Sr2ScTaS6 [P21/c, no. 14] was studied in HSE06 + SOC, where its undoped Seebeck coefficient at 900 K equals -436 μV K⁻¹. MoCoB [Pnma, no. 62] was studied in r2SCAN + SOC (remark: The undoped crystal's own electrons and holes change the coefficient by 10 μV/K or more up to 10²¹ per cm³ at 300 K, up to 10²¹ at 600 K and up to 10²¹ at 900 K, and the second set's often at heavier doping and lower temperature too. Those values hang on the overlap, and on giving electrons and holes the same relaxation time. r2SCAN can close a real gap. HSE06 gives these bands no gap), where its undoped Seebeck coefficient at 300 K equals 7 μV K⁻¹, its undoped Seebeck coefficient at 600 K equals 7 μV K⁻¹ and its undoped Seebeck coefficient at 900 K equals 4 μV K⁻¹. Within HSE06 + SOC, Ta3Ru5B2 [P4/mbm, no. 127] is found to have an intrinsic Saa(300 K) of 11 μV K⁻¹, an intrinsic Saa(600 K) of 25 μV K⁻¹, an intrinsic Saa(900 K) of 46 μV K⁻¹, a Seebeck coefficient Sc of the undoped material at 300 K of -7 μV K⁻¹, a Seebeck coefficient Sc of the undoped material at 600 K of -12 μV K⁻¹ and a Seebeck coefficient Sc of the undoped material at 900 K of -15 μV K⁻¹. Within HSE06 + SOC, CdAlSbTe [R3m, no. 160] is found to have an undoped Seebeck coefficient at 900 K of -492 μV K⁻¹. Within HSE06 + SOC, BeCdGe2P4 [I-4, no. 82] is found to have an intrinsic Saa(900 K) of -92 μV K⁻¹ and a Seebeck coefficient Sc of the undoped material at 900 K of 64 μV K⁻¹. CaAs2 [P21/m, no. 11] was studied in r2SCAN + SOC (remark: The undoped crystal's own electrons and holes change the coefficient by 10 μV/K or more up to 10¹⁹ per cm³ at 300 K, up to 10¹⁹ at 600 K and up to 10²⁰ at 900 K, and the second set's often at heavier doping and lower temperature too. Those values, of which some even have their sign reversed, hang on the overlap, and on giving electrons and holes the same relaxation time. r2SCAN can close a real gap), where its Seebeck coefficient α without doping (third most conductive axis, T = 600 K) equals -84 μV K⁻¹ and its Seebeck coefficient α without doping (third most conductive axis, T = 900 K) equals -52 μV K⁻¹. Within r2SCAN + SOC, Sn2Sb2Te5 [P-3m1] (remark: The undoped crystal's own electrons and holes change the coefficient by 10 μV/K or more up to 10¹⁸ per cm³ at 300 K, up to 10¹⁹ at 600 K and up to 10²⁰ at 900 K, and the second set's often at heavier doping and lower temperature too. Those values hang on the gap, and on giving electrons and holes the same relaxation time. r2SCAN usually makes a gap too narrow. HSE06 gives these bands a gap of 0.15 eV) is found to have an undoped Seebeck coefficient at 300 K of 104 μV K⁻¹, an undoped Seebeck coefficient at 600 K of 161 μV K⁻¹ and an undoped Seebeck coefficient at 900 K of 129 μV K⁻¹. Ba3Sr3Sb2N2 [P63/mmc, no. 194] was studied in HSE06 + SOC, where its Seebeck coefficient Sc of the undoped material at 600 K equals 271 μV K⁻¹ and its Seebeck coefficient Sc of the undoped material at 900 K equals 184 μV K⁻¹. Within r2SCAN + SOC, As5Te7I [Cm, no. 8] (remark: The undoped crystal's own electrons and holes change the coefficient by 10 μV/K or more up to 10¹⁹ per cm³ at 600 K and up to 10²⁰ at 900 K, and the second set's often at heavier doping and lower temperature too. Those values, of which some even have their sign reversed, hang on the gap, and on giving electrons and holes the same relaxation time. r2SCAN usually makes a gap too narrow. HSE06 gives these bands a gap of 0.57 eV) is found to have an undoped Seebeck coefficient at 300 K of -335 μV K⁻¹, an undoped Seebeck coefficient at 600 K of -213 μV K⁻¹ and an undoped Seebeck coefficient at 900 K of -161 μV K⁻¹. Within r2SCAN + SOC, LaAsP4 [P21/m, no. 11] (remark: The undoped crystal's own electrons and holes change the coefficient by 10 μV/K or more up to 10¹⁸ per cm³ at 300 K, up to 10¹⁹ at 600 K and up to 10²⁰ at 900 K, and the second set's often at heavier doping and lower temperature too. Those values, of which some even have their sign reversed, hang on the gap, and on giving electrons and holes the same relaxation time. r2SCAN usually makes a gap too narrow. HSE06 gives these bands a gap of 0.63 eV) is found to have an undoped Seebeck coefficient at 600 K of -100 μV K⁻¹ and an undoped Seebeck coefficient at 900 K of -89 μV K⁻¹. HfS2 [R-3m] was studied in HSE06 + SOC, where its intrinsic Saa(900 K) equals -571 μV K⁻¹ and its Seebeck coefficient Sc of the undoped material at 900 K equals 857 μV K⁻¹. Within HSE06 + SOC, ordered GeSe0.8S0.2 [C2/m, no. 12] is found to have a thermopower S (undoped, best-conducting direction, 300 K) of 149 μV K⁻¹, a thermopower S (undoped, best-conducting direction, 600 K) of 87 μV K⁻¹, a thermopower S (undoped, best-conducting direction, 900 K) of 64 μV K⁻¹, an undoped Seebeck coefficient along the second-best conducting direction at 300 K of 148 μV K⁻¹, an undoped Seebeck coefficient along the second-best conducting direction at 600 K of 84 μV K⁻¹ and an undoped Seebeck coefficient along the second-best conducting direction at 900 K of 59 μV K⁻¹.